Calculated properties

Rb₂CuCl₄ (Cmce) by r2SCAN+rVV10 => K_0 21 GPa
SrBeI₄ (I4₁/amd) by r2SCAN+rVV10 => formation energy from the elements -1.24 eV per atom
Nb₅Al₂C₃ (R3̄m) by r2SCAN => K_0 201 GPa
Cd₂Cr₃O₈ (P1̄) by r2SCAN+U => energy above the convex hull 57 meV per atom, ρ 5.65 g cm⁻³
Rb6(AsF6)F6 (R-3) by r2SCAN => density of electronic states at ε_F 0.61 per eV per atom
BaCaPd (P2₁/m), at the lattice parameters of BaCaNi by PBEsol => DOS within ~0.2 eV of E_F 0.512 states/eV per atom
BaAg₂SiTe₂Se₂ (C2) by HSE06 + spin-orbit coupling => thermopower S (undoped, T = 600 K) 81 uV/K, thermopower S (undoped, T = 900 K) 62 uV/K
CaCuScSe₃ (P2₁/m) by r2SCAN => electron band mass 0.58 m₀
Ba₃SrNb₂O₉ (P6₃/mmc), holes in the valence band by HSE06 + spin-orbit coupling => maximum S²σ/τ at 300 K 6.4 ×10¹⁰ W/(m K² s), maximum S²σ/τ at 600 K 13 ×10¹⁰ W/(m K² s), maximum S²σ/τ at 900 K 18 ×10¹⁰ W/(m K² s)
BaCeCuTeSe₂ (Cmcm) by r2SCAN+rVV10 => ⟨q_Bader⟩(Ba) 1.44 e, ⟨q_Bader⟩(Ce) 1.75 e, ⟨q_Bader⟩(Cu) 0.22 e, ⟨q_Bader⟩(Te) -1.04 e, ⟨q_Bader⟩(Se) -1.19 e
Cr₂InTaO₆ (R3) by PBEsol+SOC => DOS within ~0.2 eV of E_F 0.384 states/eV per atom, largest atomic spin magnetic moment 3.663 μ_B, max. abs. orbital moment on a single atom 0.051 μ_B
Ba4VN4 (P-1) by r2SCAN => elastic stiffness constant C11 79.1 GPa, elastic stiffness constant C12 24.8 GPa, elastic stiffness constant C13 35.8 GPa, elastic stiffness constant C22 66.0 GPa, elastic stiffness constant C23 32.6 GPa, elastic stiffness constant C33 63.0 GPa
Tl₂POF₅ (I4mm) by r2SCAN+rVV10 => formation energy from the elements -2.34 eV per atom
MgTa2N4 (Cmcm) by r2SCAN + spin-orbit coupling (remark: The undoped crystal's own electrons and holes change the coefficient by 10 μV/K or more up to 10¹⁸ per cm³ at 900 K, and the second set's often at heavier doping and lower temperature too. Those values hang on the gap, and on giving electrons and holes the same relaxation time. r2SCAN usually makes a gap too narrow. HSE06 gives these bands a gap of 1.29 eV) => undoped a-axis Seebeck coefficient at 600 K -181 uV/K, undoped a-axis Seebeck coefficient at 900 K -242 uV/K, Seebeck tensor component S_bb at 600 K without doping 208 uV/K, Seebeck tensor component S_bb at 900 K without doping 72 uV/K, intrinsic Seebeck coefficient along the c axis at 600 K 318 uV/K, intrinsic Seebeck coefficient along the c axis at 900 K 249 uV/K
La₂Co₂O₇ (I4̄) by r2SCAN+U => oxygen 2p occupation number per atom 4.8, occupied O 2p band centre relative to the VBM -2.15 eV
CaPt₄Ga₂ (P4₂/mnm) by r2SCAN => EFG V_zz (Ca) 1.36 ×10²¹ V/m², η of the EFG at Ca 0.55, magnitude of e²qQ/h at the Ca site 1.34 MHz, highest-frequency Ca NQR line 0.278 MHz, EFG V_zz (Ga) 8.09 ×10²¹ V/m², η of the EFG at Ga 0.05
CsPbHgCl₅ (C2/c) by r2SCAN+rVV10 => energy above the convex hull 77 meV per atom, atomisation energy per atom 2.81 eV per atom, ρ 4.36 g cm⁻³, formation enthalpy with spin-orbit coupling -1.370 eV per atom
Bi₂SiO₅ (C2/c), holes in the valence band by HSE06 + spin-orbit coupling => 900 K Seebeck coefficient when doped to 1e+18 carriers per cubic centimeter 825 uV/K, 900 K Seebeck coefficient when doped to 1e+19 carriers per cubic centimeter 627 uV/K, 900 K Seebeck coefficient when doped to 1e+20 carriers per cubic centimeter 428 uV/K, 900 K Seebeck coefficient when doped to 1e+21 carriers per cubic centimeter 229 uV/K
amorphous germanium-antimony-selenium (34 at.% Ge, 34 at.% Sb and 32 at.% Se) by r2SCAN+rVV10 (remark: a learned potential made the glass) => mean Z*_Ge 1.52 e, mean Z*_Sb 0.74 e, mean Z*_Se -2.47 e
WMn2 (P63/mmc) by r2SCAN => formation energy from the elements 0.10 eV per atom
LiRhSe₂ (P3̄m1) by rMGGAC => electron band mass 0.56 m₀
MgHf₂Pd₂ (P4/mbm) by r2SCAN => σ_abs/V for a small spherical nanoparticle in water at λ = 400–700 nm 17 μm²/μm³, σ_abs/V for a small spherical nanoparticle in water at λ = 700–1350 nm 5.7 μm²/μm³
VB4O7 (Cmcm) by r2SCAN+U => Weiss temperature -27 K
B-type Tb₂Si₂O₇ (011̄) surface, O termination above TbO₂, from the bulk band edges by r2SCAN (remark: 4f levels left out) => surface ionisation energy 6.76 eV